Simulation summary

| Formula | Space group | Functional | Magnetic moment [μB/atom] |
|---|---|---|---|
| Br2 Os1 Th2 | R-3m | rev-vdW-DF2 | 0.00 |